1. C65B35 glass (2.583 g/cm3): r2SCAN+rVV10 (remark: a learned potential made the glass; this method failed its lab check; its conductivities tend to be low) κ_AF at 600 K 2.84 W/mK
2. amorphous Sb35Se65: r2SCAN+rVV10 (remark: this method failed its lab check; its conductivities tend to be low) κ_AF at 100 K 0.151 W/mK, κ_AF at 150 K 0.161 W/mK, κ_AF at 200 K 0.165 W/mK, κ_AF at 250 K 0.167 W/mK, κ_AF at 400 K 0.169 W/mK, κ_AF at 500 K 0.169 W/mK
3. Sb20Ag15As15Se50 glass: r2SCAN+rVV10 (remark: a learned potential made the glass; this method failed its lab check; its conductivities tend to be low) κ_AF at 600 K 0.176 W/mK
4. Si0.8Al0.2O0.407N0.996 glass: r2SCAN+rVV10 (remark: a learned potential made the glass; this method failed its lab check; its conductivities tend to be low) κ_AF at 100 K 0.489 W/mK, κ_AF at 150 K 0.793 W/mK, κ_AF at 200 K 1.03 W/mK, κ_AF at 250 K 1.20 W/mK, κ_AF at 400 K 1.52 W/mK, κ_AF at 500 K 1.62 W/mK
5. 69.1HfO2-26.2SiO2-4.7Al2O3 glass (mol%): r2SCAN+rVV10 (remark: a learned potential made the glass; this method failed its lab check; its conductivities tend to be low) κ_AF at 600 K 0.865 W/mK
6. amorphous C69H31 at 1.988 g/cm³: r2SCAN+rVV10 (remark: a learned potential made the glass; this method failed its lab check; its conductivities tend to be low) κ_AF at 600 K 1.87 W/mK
7. amorphous Zr48Ti21Ga16Al15 oxide: r2SCAN+rVV10 (remark: a learned potential made the glass; this method failed its lab check; its conductivities tend to be low) κ_AF at 100 K 0.482 W/mK, κ_AF at 150 K 0.702 W/mK, κ_AF at 200 K 0.862 W/mK, κ_AF at 250 K 0.976 W/mK, κ_AF at 400 K 1.16 W/mK, κ_AF at 500 K 1.22 W/mK
8. Si27B36H37 glass (2.069 g/cm3): r2SCAN+rVV10 (remark: a learned potential made the glass; this method failed its lab check; its conductivities tend to be low) κ_AF at 600 K 0.618 W/mK